Simulation summary

| Crystal | Symmetry | Functional | Result |
|---|---|---|---|
| TaMnPd6 | P4/mmm | MACE-MPA-0 (machine-learned potential) | formation energy from the elements -0.42 eV per atom |
| orthorhombic KTlCu2Br4 | I222 | r²SCAN+rVV10 | potassium 3p occupation number per atom 6.0; occupied K 3p band centre relative to the VBM -13.50 eV; thallium 6s occupation number per atom 2.0; occupied Tl 6s band centre relative to the VBM -4.48 eV; thallium 6p occupation number per atom 0.9; copper 3d occupation number per atom 9.8 |